Calculated properties

Crystal, Method, Remark, Static k value
non-crystalline In₀.₅₆Sn₀.₃Ga₀.₁₄O₁.₆₅, DFT-r2SCAN, a learned potential made the glass, 14.868
non-crystalline Si₀.₅₁B₀.₂₉Ba₀.₂OxNy (N/(N+O) = 0.21), DFT-r2SCAN, a learned potential made the glass, 7.342
amorphous Si60Al40 oxynitride with 45% N, DFT-r2SCAN, a learned potential made the glass, 8.011
amorphous Al69Zr14Si11Ta6 oxide, DFT-r2SCAN, a learned potential made the glass, 10.391
amorphous Si83Al17 oxynitride with 53% N, DFT-r2SCAN, a learned potential made the glass, 7.05
"non-crystalline SiO₂-MgO (48 mol% MgO, balance SiO₂)", DFT-r2SCAN, a learned potential made the glass, 6.754
non-crystalline Ge₁₉Se₄₄Te₃₇, DFT-r2SCAN, a learned potential made the glass, 16.556
non-crystalline Si₀.₇₈La₀.₂₂OxNy (N/(N+O) = 0.16), DFT-r2SCAN, a learned potential made the glass, 8.477
"non-crystalline B₂O₃-P₂O₅-ZrO₂-Li₂O (30.5 mol% ZrO₂, 17.8 mol% P₂O₅ and 8.5 mol% Li₂O, balance B₂O₃)", DFT-r2SCAN, a learned potential made the glass, 6.824
"non-crystalline In₂O₃-GeO₂-ZrO₂ (36.9 mol% GeO₂ and 9.2 mol% ZrO₂, balance In₂O₃)", DFT-r2SCAN, a learned potential made the glass, 15.677
non-crystalline Al₀.₇₁B₀.₂₉OxNy (N/(N+O) = 0.23), DFT-r2SCAN, a learned potential made the glass, 7.455
non-crystalline Ge₁₄Se₅₆Te₃₀, DFT-r2SCAN, a learned potential made the glass, 14.950
"non-crystalline SiO₂-Al₂O₃-P₂O₅ (26.8 mol% Al₂O₃ and 18.1 mol% P₂O₅, balance SiO₂)", DFT-r2SCAN, a learned potential made the glass, 4.509
non-crystalline Si₀.₈₇Ca₀.₁₃OxNy (N/(N+O) = 0.14), DFT-r2SCAN, a learned potential made the glass, 5.328
amorphous Al71P29 oxide, DFT-r2SCAN, a learned potential made the glass, 6.40
non-crystalline La₀.₇₉Zr₀.₂₁O₁.₆₀₅, DFT-r2SCAN, a learned potential made the glass, 24.492
non-crystalline C₀.₄₅H₀.₂₉Si₀.₂₆ (1.862 g/cc), DFT-r2SCAN, a learned potential made the glass, 6.857
non-crystalline Si₀.₈₂Al₀.₁₈OxNy (N/(N+O) = 0.73), DFT-r2SCAN, a learned potential made the glass, 7.692
"non-crystalline La₂O₃-Al₂O₃-HfO₂-Nb₂O₅ (33.3 mol% HfO₂, 19.2 mol% Al₂O₃ and 11.7 mol% Nb₂O₅, balance La₂O₃)", DFT-r2SCAN, a learned potential made the glass, 19.872
non-crystalline Si₀.₆₇Ca₀.₁₉Al₀.₁₄OxNy (N/(N+O) = 0.54), DFT-r2SCAN, a learned potential made the glass, 8.705
non-crystalline Al₀.₃₇Ca₀.₃₂B₀.₃₁OxNy (N/(N+O) = 0.07), DFT-r2SCAN, a learned potential made the glass, 8.853
non-crystalline Ge₄₃S₅₀Sb₇, DFT-r2SCAN, a learned potential made the glass, 20.1
amorphous Si58B33Ti9 oxide, DFT-r2SCAN, a learned potential made the glass, 4.08
"non-crystalline Al₂O₃-GeO₂-Y₂O₃ (43.5 mol% Al₂O₃ and 9.2 mol% Y₂O₃, balance GeO₂)", DFT-r2SCAN, a learned potential made the glass, 9.131